Calculated properties

We ran r2SCAN on Bi<sub>5</sub>S<sub>7</sub> in C2/m and found that its volume of the conventional unit cell is 634.1 Å³, its number of formula units Z is 2 and its volume per atom is 26.42 Å³.
We ran PET-MAD-S 1.6+D3(BJ) (machine-learned potential) on Cd<sub>5</sub>Hg<sub>2</sub>STe<sub>6</sub> in Cm and found that its volume of the conventional unit cell is 926.5 Å³ and its number of atoms in the cell is 28.
When La4PTeS2 in P2/m is calculated with r2SCAN+rVV10, the volume of the conventional unit cell is 223.3 Å³ and the number of formula units Z is 1.
We ran r2SCAN+U+rVV10 on BiV<sub>3</sub>O<sub>6</sub> in Cc and found that its volume of the conventional unit cell (80 atoms) is 900.8 Å³.
When Al<sub>7</sub>P<sub>3</sub>Sb<sub>4</sub> in R3m is calculated with PBEsol, the volume of the conventional unit cell (hexagonal axes) is 1063 Å³ and the number of formula units Z is 3.
When Y<sub>2</sub>CoRh<sub>3</sub>B<sub>4</sub>C<sub>2</sub> in C222 is calculated with SevenNet-0 (machine-learned potential), the volume of the conventional unit cell is 289.6 Å³, the number of atoms in the cell is 24 and the volume per atom is 12.07 Å³.
When Ti<sub>3</sub>Co<sub>2</sub>Ir in P-3m1 is calculated with r2SCAN, the volume of the conventional unit cell is 167.5 Å³ and the number of atoms in the cell is 12.
When theta-Ga<sub>2</sub>Cu in P4/mmm is calculated with PET-OMat-S (machine-learned potential), the volume of the conventional unit cell (3 atoms) is 51.14 Å³.
We ran r2SCAN on InHfSbO<sub>6</sub> in P-31c and found that its volume of the conventional unit cell is 222.8 Å³ and its number of formula units Z is 2.
When Sr<sub>2</sub>PdPtH<sub>8</sub> in C2/m is calculated with HSE06, the volume of the conventional unit cell (Z = 2) is 298.7 Å³ and the volume per atom is 12.44 Å³.
We ran r2SCAN+U on VBr<sub>2</sub> in Fd-3m and found that its volume of the conventional unit cell (Z = 16) is 1274 Å³.
We ran r2SCAN on CuHgZnGaSeS<sub>3</sub> in P1 and found that its volume of the conventional unit cell is 170.0 Å³ and its number of atoms in the cell is 8.